DFT results

SnTe3O8 [Ia-3, No. 206], substitutional Fe on the Sn site; r2SCAN with HSE06 band edges (remark: further charges may be stable); unpaired-spin count for q = +1 3; unpaired-spin count for q = -1 5; unpaired-spin count for q = -2 4; unpaired-spin count for q = -4 4
KLi2AsSe4 [I-42m], Mn on Li's site; r2SCAN+rVV10 with HSE06 band edges (remark: further charges may be stable); unpaired-spin count for q = +1 5; unpaired-spin count for q = 0 4
AgZn2AlTe4 [I-42m, No. 121], missing Al atom; r2SCAN+rVV10 with HSE06 band edges (remark: further charges may be stable); unpaired-spin count for q = 0 1; unpaired-spin count for q = -1 2; unpaired-spin count for q = -2 1; unpaired-spin count for q = -3 0.00
Ba2SrWO6 [R-3, No. 148], substitutional vanadium on the W site; r2SCAN with HSE06 band edges; unpaired-spin count for q = +2 1; unpaired-spin count for q = +1 0.00; unpaired-spin count for q = -1 0.00; unpaired-spin count for q = -2 1
Li4SeO5 [C2/c, No. 15], substitutional C on the O site, site 8f at 0.09 0.18 0.93; r2SCAN with HSE06 band edges (remark: further charges may be stable); unpaired-spin count for q = +2 0.00; unpaired-spin count for q = +1 1; unpaired-spin count for q = 0 0.00
ordered MgSe0.75S0.25 [Pmn21, No. 31], substitutional F on the Se site, site 4b at 0.25 0.33 0.12; r2SCAN+rVV10 with HSE06 band edges; unpaired-spin count for q = +1 0.00; unpaired-spin count for q = 0 1; unpaired-spin count for q = -1 0.00
Na3BP2 [P21/c, No. 14], substitutional S on the P site, site 4e at 0.0 0.72 0.36; r2SCAN with HSE06 band edges; unpaired-spin count for q = +1 0.00; unpaired-spin count for q = 0 1; unpaired-spin count for q = -1 0.00
GaVO4 (gallium vanadate) [Cmcm, No. 63], vanadium-on-Ga antisite; r2SCAN with HSE06 band edges; unpaired-spin count for q = +2 0.00; unpaired-spin count for q = +1 1; unpaired-spin count for q = 0 2; unpaired-spin count for q = -1 3
Be2Ge2As3P [C2, No. 5], missing P atom; r2SCAN with HSE06 band edges (remark: further charges may be stable); unpaired-spin count for q = 0 1; unpaired-spin count for q = -1 0.00
Rb2CuTaSe4 [Fddd, No. 70], missing Se atom; r2SCAN+rVV10 with HSE06 band edges (remark: further charges may be stable); unpaired-spin count for q = +1 1; unpaired-spin count for q = 0 0.00
Cd2Ge2As3P [C2, No. 5], substitutional Co on the Ge site; r2SCAN+rVV10 with HSE06 band edges; unpaired-spin count for q = +1 0.00; unpaired-spin count for q = 0 1; unpaired-spin count for q = -1 4; unpaired-spin count for q = -2 3
cubic indium phosphide [F-43m, No. 216], Pt interstitial; r2SCAN+rVV10 with HSE06 band edges (remark: further charges may be stable); unpaired-spin count for q = +2 0.00; unpaired-spin count for q = +1 1; unpaired-spin count for q = 0 0.00
Al2Si2O7 [C2/c, No. 15], Al-on-Si antisite; r2SCAN with HSE06 band edges; unpaired-spin count for q = 0 1; unpaired-spin count for q = -1 0.00
Sr2CaO3 [P-3m1], Li on Ca's site; r2SCAN with HSE06 band edges; unpaired-spin count for q = +2 1; unpaired-spin count for q = +1 0.00; unpaired-spin count for q = 0 1; unpaired-spin count for q = -1 0.00
tetragonal barium molybdate, substitutional Nb on the Mo site; r2SCAN with HSE06 band edges; unpaired-spin count for q = +2 1; unpaired-spin count for q = +1 0.00; unpaired-spin count for q = 0 1; unpaired-spin count for q = -1 0.00
Sr2GeO4 [P21/c], N on O's site, site 4e at 0.28 0.52 0.06; r2SCAN with HSE06 band edges; unpaired-spin count for q = +3 0.00; unpaired-spin count for q = +2 1; unpaired-spin count for q = +1 0.00; unpaired-spin count for q = 0 1; unpaired-spin count for q = -1 0.00
CsNbB2O6 [Pmn21, No. 31], interstitial B; r2SCAN with HSE06 band edges; unpaired-spin count for q = +3 0.00; unpaired-spin count for q = +2 1; unpaired-spin count for q = 0 1
3R-copper indium oxide, interstitial In; r2SCAN with HSE06 band edges (remark: further charges may be stable); unpaired-spin count for q = +2 1; unpaired-spin count for q = +1 0.00
Sr2Hf3O8 [C2/m], Li on Sr's site; r2SCAN with HSE06 band edges; unpaired-spin count for q = +1 0.00; unpaired-spin count for q = 0 1; unpaired-spin count for q = -1 0.00
1T-PtS2 [P-3m1], As on S's site; r2SCAN+rVV10 with HSE06 band edges; unpaired-spin count for q = 0 1; unpaired-spin count for q = -1 0.00
NaP (sodium monophosphide) [P212121, No. 19], substitutional Si on the P site, site 4a at 0.15 0.18 0.12; r2SCAN with HSE06 band edges; unpaired-spin count for q = +1 0.00; unpaired-spin count for q = 0 1; unpaired-spin count for q = -1 0.00
Li2MgBr4 [Cmmm, No. 65], missing Br atom, site 4g at 0.26 0 0; r2SCAN with HSE06 band edges; unpaired-spin count for q = +1 0.00; unpaired-spin count for q = 0 1; unpaired-spin count for q = -1 0.00
Li7TaO6 [R3], Ti on Ta's site; r2SCAN with HSE06 band edges; unpaired-spin count for q = +1 2; unpaired-spin count for q = 0 1; unpaired-spin count for q = -1 0.00; unpaired-spin count for q = -2 1
Al4TiO8 [C2/m, No. 12], missing Al atom, site 4i at 0.46 0 0.29; r2SCAN with HSE06 band edges; unpaired-spin count for q = -2 1; unpaired-spin count for q = -3 0.00